According to r²SCAN, a nearest-neighbor C_Si–As_Si pair in zinc blende SiGe (chemically ordered alloy) (remark: As_Si–C_Si(+1) can rearrange into a lower defect; C_Si(0) can rearrange into a lower defect) has a binding energy (positive if they attract) (As_Si(+1) + C_Si(0) → As_Si–C_Si(+1)) of 0.05 eV.
According to r²SCAN, Al on Hf's site next to Mg on Hf's site in HfZrO4 [Pc] (an ordered alloy) (remark: the host may rearrange around Al_Hf–Mg_Hf(-1)) has a metastable transition level above valence band (-1/-2) of 1.04 eV.
According to r²SCAN, Ba(H₂PO₄)₂ [Pccn, no. 56] has a bulk modulus of 39 GPa.
At the r2SCAN with HSE06 band edges level, the Sᵢ defect in lithium orthothioborate (Li₃BS₃) [Pnma, no. 62] shows a transition level above valence band (+2/+1) of 0.38 eV, a transition level below conduction band (+2/+1) of 3.76 eV, a transition level above valence band (+1/0) of 0.49 eV, a transition level below conduction band (+1/0) of 3.64 eV, a transition level above valence band (0/-2) of 2.70 eV and a transition level below conduction band (0/-2) of 1.44 eV.